Ti3Sb (I4/mcm) by DFT (r2SCAN) → unit cell volume 582.1 Å³, number of atoms in the cell 32, volume per atom 18.19 Å³
hexagonal ScOs2 (No. 194) by DFT (r2SCAN) → cell volume V 198.1 Å³, number of atoms in the cell 12, volume per atom 16.51 Å³
orthorhombic Hf2TaMoGe2 (No. 26) by PET-OMat-S (machine-learned potential) → cell volume V (12 atoms) 213.4 Å³
TiPt3CuAg (Pm) by DFT (r2SCAN) → conventional cell volume (Z = 1) 89.14 Å³, volume per atom 14.86 Å³
rhombohedral AgInSeTe (No. 160) by MACE-MPA-0 (machine-learned potential) → cell volume (hexagonal axes, Z = 3) 386.9 Å³, volume per atom 32.24 Å³
tetragonal BaNiAlSi2 (No. 131) by DFT (r2SCAN) → cell volume (Z = 2) 192.2 Å³
tetragonal UOs2BeSi (No. 129) by DFT (r2SCAN) → volume of the conventional unit cell 155.3 Å³, number of atoms in the cell 10
Nd2Te3 (Pnma) by B3LYP → volume of the conventional unit cell 693.2 Å³, number of formula units Z 4